DFT results

Task: estimate the BLYP result for Cr6N (P-31m, trigonal).
Answer: atomic volume 11 Å^3/atom

Task: estimate the r2SCAN meta-GGA result for Ir5Mo4V (P4/mmm, tetragonal).
Answer: plasma energy 6.94 eV, vF,rms 6.75 ×10⁵ m/s, ρ·λ 7.45 ×10⁻¹⁶ Ω m², ωp,min 5.47 eV, largest intraband plasma frequency 7.57 eV and ρλ product along the best axis 6.10 ×10⁻¹⁶ Ω m²

Task: estimate the HSE06 with spin–orbit coupling result for CB electrons in NiNaIO6 (P312, trigonal).
Answer: Seebeck coefficient S at T = 600 K and doping concentration 1e+18 cm⁻³ -780 μV/K, Seebeck coefficient S at T = 600 K and doping concentration 1e+19 cm⁻³ -582 μV/K, Seebeck coefficient S at T = 600 K and doping concentration 1e+20 cm⁻³ -384 μV/K and Seebeck coefficient S at T = 600 K and doping concentration 1e+21 cm⁻³ -192 μV/K

Task: estimate the r2SCAN meta-GGA result for Hg2Li2TeO6 (C2/m, monoclinic).
Answer: E_hull 37 meV per atom, cohesion energy 3.32 eV/atom, density ρ 7.27 g cm⁻³ and formation energy per atom including spin-orbit coupling -1.185 eV/atom

Task: estimate the r²SCAN+rVV10 result for tetragonal MnIr(112) on orthorhombic YAlO3(001).
Answer: shortest nearest-neighbor distance across the interface 1.86 Å and interface dipole Δ -0.0536 eV

Task: estimate the HSE06 hybrid DFT result for Cr5O12 (R-3c, rhombohedral).
Answer: calculated Eg^dir 3.22 eV, density ρ 2.94 g cm⁻³ and decomposition energy (negative if stable) 67 meV per atom

Task: estimate the r2SCAN meta-GGA result for Ca2LuRuO6 (P21/c).
Answer: maximum local magnetic moment 1.59 Bohr magnetons, magnetic polarization J 0.00 T and E(lowest non-FM order) − E(FM) -27 meV per magnetic atom

Q: What does PET-OMat-S (machine-learned potential) give for NbTi2Ru (P4/mmm)?
A: The wavenumber of the lowest-lying optical phonon at the Brillouin zone centre (negative if imaginary) is 142.3 cm⁻¹.

Task: estimate the HSE06 hybrid DFT result for CGe2Si5 (I-42m, tetragonal) ([110], [001] shear strain component = +0.75%) (remark: without LO-TO splitting).
Answer: highest Γ-point phonon frequency 693 cm⁻¹

Task: estimate the r2SCAN meta-GGA result for Sn2Au2Mg2La (R-3m, rhombohedral).
Answer: real part of the dielectric function at 633 nm 7.7 and imaginary dielectric function ε2(633 nm) 23

Q: What does Stillinger-Weber (force field) give for Zn5S3Se2 (R3m, rhombohedral) (-1.5% [0001] uniaxial strain)?
A: The E_strain is 1.410 meV per atom and the uniaxial stress σ (positive in tension) is -1.450 GPa.

Q: What does r2SCAN meta-GGA give for Zn2Y3Ca (P4/mmm, tetragonal)?
A: The unscreened Drude plasma energy is 2.65 eV, the lowest principal unscreened plasma frequency is 1.81 eV, the lowest plasmon energy is 11.71 eV, the localised surface plasmon Q factor (−ε1/ε2) for 633 nm light is 0.29, the solar-weighted absorptance of an optically thick sample is 43 % and the luminous transmittance of a 10 nm thick film is 34 %.

Q: What does r²SCAN+U give for Rh7Cr12AlO48 (R3, rhombohedral)?
A: The calculated Eg (with SOC) is 1.09 eV.

Q: What does r2SCAN meta-GGA give for InPdBa4 (C2/c, monoclinic)?
A: The atomic volume is 44 Å^3/atom.

Q: What does r2SCAN meta-GGA give for RhPdMnSe4 (Cm, monoclinic) (remark: metallic, and in good metals electrons carry most of the heat)?
A: The B/G is 2.41, the longitudinal elastic wave velocity (vl) is 3.89 km s⁻¹, the S-wave velocity VS is 2.01 km s⁻¹, the average sound speed v_avg is 2.25 km s⁻¹, the Debye temperature is 247 K and the minimum lattice contribution to the thermal conductivity is 0.60 W/m-K.

Q: What does r2SCAN meta-GGA give for Pt2Co (I4/mmm, tetragonal)?
A: The density ρ is 17.70 g cm⁻³, the mean nearest-neighbour (NN) spacing is 2.633 Å, the lattice parameter a is 2.711 Å, the c is 11.47 Å and the average nearest-neighbor distance around Co (CN = 12) is 2.659 Å.

Task: estimate the HSE06 hybrid DFT result for NbLi2I6 (R-3, rhombohedral).
Answer: max. abs. magnetic moment per Nb atom (within atomic spheres) 0.79 Bohr magnetons

Task: estimate the EAM (force field) result for AlMoCo7Ta3 (P3m1, trigonal).
Answer: atomic volume 14 Å^3/atom

Q: What does r2SCAN meta-GGA give for Zr3GeCN (P-3m1, trigonal)?
A: The germanium electric field gradient (Vzz) is -20.8 ×10²¹ V/m², the asymmetry parameter of the electric field gradient at Ge is 0.00, the Ge NQCC (absolute value) is 98.5 MHz, the frequency of the uppermost Ge NQR line is 16.4 MHz, the carbon electric field gradient (Vzz) is 0.40 ×10²¹ V/m² and the asymmetry parameter of the electric field gradient at C is 0.00.

Q: What does r2SCAN meta-GGA give for Al3Rh4Hf (R-3m, rhombohedral)?
A: The partial DOS of Hf 5d states at EF per eV and Hf atom is 0.44, the partial DOS of Rh 4d states at EF per eV and Rh atom is 0.58 and the partial DOS of Al 3p states at EF per eV and Al atom is 0.25.

Q: What does r²SCAN+rVV10 give for cubic TaN(100) on L12-ordered CuAu3(100)?
A: The separation work is 2.41 J/m2, the shortest nearest-neighbor distance across the interface is 2.09 Å and the Φ(film) − Φ(substrate) is -1.83 eV.

Q: What does HSE06 hybrid DFT give for a neutral vacant Al site (Va_Al) (9-fold site) in Al3Zn2La2 (P2_1/m, monoclinic) (supercell of 28 atoms)?
A: The N(E) within ~0.4 eV of EF is 0.436 states/eV per atom.

Q: What does rMS-RPBEl give for SnCu2Sc2 (Cmmm, orthorhombic) (remark: doubtful: it includes the strain energy of another functional's geometry)?
A: The heat of formation is -0.5 eV/atom.

Task: estimate the r²SCAN on a learned potential's paths result for Al migration by the vacancy mechanism in GaAl7N8 (Cm) (charge: 3, path: the easiest).
Answer: Em 2.12 eV

Q: What does r2SCAN meta-GGA give for Pd8HfSb2 (Immm, orthorhombic)?
A: The partial DOS of Hf 5d states at EF per eV and Hf atom is 0.33, the partial DOS of Pd 4d states at EF per eV and Pd atom is 0.21, the partial DOS of Sb 5s states at EF per eV and Sb atom is 0.049 and the partial DOS of Sb 5p states at EF per eV and Sb atom is 0.48.

Q: What does r²SCAN with spin–orbit coupling give for CB electrons in RbAlN4H8 (P4/n, tetragonal)?
A: The Seebeck coefficient S at T = 900 K and doping concentration 1e+18 cm⁻³ is -528 μV/K, the Seebeck coefficient S at T = 900 K and doping concentration 1e+19 cm⁻³ is -332 μV/K and the Seebeck coefficient S at T = 900 K and doping concentration 1e+20 cm⁻³ is -151 μV/K.

Task: estimate the r²SCAN with spin–orbit coupling result for CB electrons in Sc2Ba3O6 (I4/mmm, tetragonal).
Answer: peak relaxation-time-normalized power factor at room temperature 5.6 ×10¹⁰ W/(m K² s), peak relaxation-time-normalized power factor at 600 K 11 ×10¹⁰ W/(m K² s) and peak relaxation-time-normalized power factor at 900 K 16 ×10¹⁰ W/(m K² s)

Q: What does r²SCAN+rVV10 give for Sn3SrI8 (R-3m, rhombohedral)?
A: The average Bader charge of Sr is 1.52 e, the average Bader charge of Sn is 0.97 e and the average Bader charge of I is -0.55 e.

Q: What does HSE06 hybrid DFT give for a pair made of N substituting for O and As substituting for Ge (N_O–As_Ge) in rutile GeO2 (remark: As_Ge–N_O(+4) has rearranged away from the named sites; As_Ge–N_O(+4) may not be converged)?
A: The metastable (5+/4+) charge transition level above the VBM is 0.01 eV, the metastable (5+/4+) charge transition level below the CBM is 3.73 eV, the metastable (4+/3+) charge transition level above the VBM is 0.70 eV and the metastable (4+/3+) charge transition level below the CBM is 3.04 eV.

Task: estimate the HSE06 hybrid DFT result for PtFrF6 (R-3m, rhombohedral) (remark: doubtful: the cell isn't fully relaxed).
Answer: atomic volume 21 Å^3/atom

Q: What does r2SCAN meta-GGA give for Pd6RhCr (P4/mmm, tetragonal)?
A: The logarithmic derivative of the magnetic moment with respect to volume is 1.04 and the bulk modulus of elasticity is 180 GPa.

Task: estimate the r2SCAN meta-GGA result for Mo5V3 (P4/mmm, tetragonal) (under 8 GPa).
Answer: wavenumber of the lowest-lying optical phonon at the Brillouin zone centre (negative if imaginary) 71.17 cm⁻¹